Calculated properties

According to r²SCAN with HSE06 band edges, N incorporated on the O sublattice in ν-SmBO3 (on the 2i (0.38, 0.83, 0.8) site) has a ZPL (e⁻ capture at q = 0) of 4.56 eV, an E_rel (e⁻ capture at q = 0) of 1.27 eV, a mean phonon energy ħω for electron capture at q = 0 of 73 meV, a HR factor S, lower limit (e⁻ capture, charge state 0) of 17.3, a classical NMP barrier (e⁻ capture, initial charge state 0) of 2.12 eV and a peak emission energy E_em for electron capture at charge 0 (if radiative) of 3.29 eV.

According to r²SCAN with HSE06 band edges, Si vacancy in SrCaSi (Pnma) (remark: further charges may be stable) has a zero-phonon line for hole capture in charge state +1 of 0.68 eV, a Franck-Condon shift d_FC for capture of a hole by a center of charge +1 of 0.16 eV, an average phonon energy ⟨ħω⟩ for hole trapping at a defect of charge +1 of 23 meV, a lower-bound estimate of the Huang–Rhys parameter S for hole trapping in charge state +1 of 7.0, a classical barrier ΔE_b for non-radiative hole capture in the +1 charge state of 0.42 eV and a luminescence band maximum for radiative capture of a hole by the defect with charge +1 of 0.52 eV.

According to r²SCAN+rVV10 with HSE06 band edges, Sb on Ge's site in TlLaGeSe4 (Pbca) (remark: further charges may be stable) has a zero-phonon line for hole capture in charge state -1 of 1.02 eV, a Franck-Condon shift d_FC for capture of a hole by a center of charge -1 of 0.50 eV, an average phonon energy ⟨ħω⟩ for hole trapping at a defect of charge -1 of 14 meV, a lower-bound estimate of the Huang–Rhys parameter S for hole trapping in charge state -1 of 35.4, a classical barrier ΔE_b for non-radiative hole capture in the -1 charge state of 0.13 eV and a luminescence band maximum for radiative capture of a hole by the defect with charge -1 of 0.52 eV.

At the HSE06 level, Na incorporated on the Al sublattice in alpha-Al2O3 (remark: further charges may be stable) shows a ZPL (e⁻ capture at q = -1) of 6.49 eV, an E_rel (e⁻ capture at q = -1) of 1.54 eV, a mean phonon energy ħω for electron capture at q = -1 of 86 meV, a HR factor S, lower limit (e⁻ capture, charge state -1) of 18.0, a classical NMP barrier (e⁻ capture, initial charge state -1) of 3.99 eV and a peak emission energy E_em for electron capture at charge -1 (if radiative) of 4.95 eV.

According to r²SCAN with HSE06 band edges, Mg incorporated on the Al sublattice in Zn2AlO2N (Cmc21, #36) (remark: further charges may be stable) has a ZPL (e⁻ capture at q = 0) of 1.87 eV, an E_rel (e⁻ capture at q = 0) of 0.62 eV, a mean phonon energy ħω for electron capture at q = 0 of 67 meV, a HR factor S, lower limit (e⁻ capture, charge state 0) of 9.3, a classical NMP barrier (e⁻ capture, initial charge state 0) of 0.63 eV and a peak emission energy E_em for electron capture at charge 0 (if radiative) of 1.25 eV.

At the r²SCAN with HSE06 band edges level, interstitial F in KBi4F13 (I-4, #82) shows a ZPL (e⁻ capture at q = 0) of 4.45 eV, an E_rel (e⁻ capture at q = 0) of 2.45 eV, a mean phonon energy ħω for electron capture at q = 0 of 34 meV, a HR factor S, lower limit (e⁻ capture, charge state 0) of 71.4, a classical NMP barrier (e⁻ capture, initial charge state 0) of 0.41 eV and a peak emission energy E_em for electron capture at charge 0 (if radiative) of 2.00 eV.

According to r²SCAN+rVV10 with HSE06 band edges, interstitial Hg in Hg3Se2Cl2 (I213, #199) (remark: further charges may be stable) has a zero-phonon line for hole capture in charge state 0 of 2.00 eV, a Franck-Condon shift d_FC for capture of a hole by a center of charge 0 of 0.67 eV, an average phonon energy ⟨ħω⟩ for hole trapping at a defect of charge 0 of 14 meV, a classical barrier ΔE_b for non-radiative hole capture in the 0 charge state of 0.66 eV, a luminescence band maximum for radiative capture of a hole by the defect with charge 0 of 1.33 eV and a spectral width of the emission at T = 300 K (h⁺ capture, initial q = 0) of 0.45 eV.

According to r²SCAN with HSE06 band edges, F incorporated on the O sublattice in alpha-quartz-type BAsO4 (Wyckoff 6c, x = 0.08, y = 0.69, z = 0.78) has a zero-phonon line for hole capture in charge state -1 of 3.68 eV, a Franck-Condon shift d_FC for capture of a hole by a center of charge -1 of 1.30 eV, an average phonon energy ⟨ħω⟩ for hole trapping at a defect of charge -1 of 86 meV, a lower-bound estimate of the Huang–Rhys parameter S for hole trapping in charge state -1 of 15.0, a classical barrier ΔE_b for non-radiative hole capture in the -1 charge state of 1.09 eV and a luminescence band maximum for radiative capture of a hole by the defect with charge -1 of 2.38 eV.

At the r²SCAN+rVV10 with HSE06 band edges level, F incorporated on the O sublattice in PtO2N2 (R-3m, #166) shows a ZPL (e⁻ capture at q = +1) of 1.94 eV, an E_rel (e⁻ capture at q = +1) of 0.54 eV, a mean phonon energy ħω for electron capture at q = +1 of 44 meV and a peak emission energy E_em for electron capture at charge +1 (if radiative) of 1.40 eV.

According to r²SCAN with HSE06 band edges, a Se antisite on the Si site in Ag2BeSiSe4 (I-4, #82) (remark: further charges may be stable) has a zero-phonon line for hole capture in charge state -1 of 1.50 eV, a Franck-Condon shift d_FC for capture of a hole by a center of charge -1 of 0.69 eV, an average phonon energy ⟨ħω⟩ for hole trapping at a defect of charge -1 of 9 meV, a lower-bound estimate of the Huang–Rhys parameter S for hole trapping in charge state -1 of 81.4, a classical barrier ΔE_b for non-radiative hole capture in the -1 charge state of 0.23 eV and a luminescence band maximum for radiative capture of a hole by the defect with charge -1 of 0.80 eV.

According to r²SCAN with HSE06 band edges, C on O's site in BaMo3O10 (P21/c) (site 4e at 0.37 0.12 0.11) has a zero-phonon line for hole capture in charge state -2 of 2.79 eV, a Franck-Condon shift d_FC for capture of a hole by a center of charge -2 of 0.88 eV, an average phonon energy ⟨ħω⟩ for hole trapping at a defect of charge -2 of 61 meV, a lower-bound estimate of the Huang–Rhys parameter S for hole trapping in charge state -2 of 14.5, a classical barrier ΔE_b for non-radiative hole capture in the -2 charge state of 1.04 eV and a luminescence band maximum for radiative capture of a hole by the defect with charge -2 of 1.91 eV.

According to r²SCAN with HSE06 band edges, Sc incorporated on the Hf sublattice in rutile HfO2 (remark: further charges may be stable) has a ZPL (e⁻ capture at q = 0) of 5.04 eV, an E_rel (e⁻ capture at q = 0) of 1.26 eV, a mean phonon energy ħω for electron capture at q = 0 of 50 meV, a HR factor S, lower limit (e⁻ capture, charge state 0) of 25.3, a classical NMP barrier (e⁻ capture, initial charge state 0) of 2.83 eV and a peak emission energy E_em for electron capture at charge 0 (if radiative) of 3.78 eV.

At the r²SCAN+rVV10 with HSE06 band edges level, a S-site vacancy in Cd4SeS3 (Pmn21, #31) (at (0.25, 0.33, 0.11) on the 4b Wyckoff position) (remark: further charges may be stable) shows a zero-phonon line for hole capture in charge state +1 of 1.45 eV, an average phonon energy ⟨ħω⟩ for hole trapping at a defect of charge +1 of 10 meV, a lower-bound estimate of the Huang–Rhys parameter S for hole trapping in charge state +1 of 119.5 and a classical barrier ΔE_b for non-radiative hole capture in the +1 charge state of 0.01 eV.

According to r²SCAN+rVV10 with HSE06 band edges, a P-site vacancy in Ba3In2P4 (C2/c, #15) (Wyckoff site 8f, x = 0.16, y = 0.09, z = 0.57) has a zero-phonon line for hole capture in charge state 0 of 0.94 eV, a Franck-Condon shift d_FC for capture of a hole by a center of charge 0 of 0.35 eV, an average phonon energy ⟨ħω⟩ for hole trapping at a defect of charge 0 of 22 meV, a lower-bound estimate of the Huang–Rhys parameter S for hole trapping in charge state 0 of 16.1, a classical barrier ΔE_b for non-radiative hole capture in the 0 charge state of 0.25 eV and a luminescence band maximum for radiative capture of a hole by the defect with charge 0 of 0.59 eV.

According to r²SCAN with HSE06 band edges, a Ta-site vacancy in CsBa2Ta3O10 (P4/mmm, #123) (1d site at (0.5, 0.5, 0.5)) has a ZPL (e⁻ capture at q = -4) of 1.78 eV, an E_rel (e⁻ capture at q = -4) of 1.28 eV, a mean phonon energy ħω for electron capture at q = -4 of 54 meV, a HR factor S, lower limit (e⁻ capture, charge state -4) of 23.8 and a classical NMP barrier (e⁻ capture, initial charge state -4) of 0.05 eV.

According to r²SCAN with HSE06 band edges, Zr incorporated on the Sc sublattice in YScO3 (Pnma, #62) (remark: further charges may be stable) has a zero-phonon line for hole capture in charge state -2 of 5.28 eV, a Franck-Condon shift d_FC for capture of a hole by a center of charge -2 of 0.62 eV, an average phonon energy ⟨ħω⟩ for hole trapping at a defect of charge -2 of 69 meV, a luminescence band maximum for radiative capture of a hole by the defect with charge -2 of 4.66 eV and a spectral width of the emission at T = 300 K (h⁺ capture, initial q = -2) of 0.52 eV.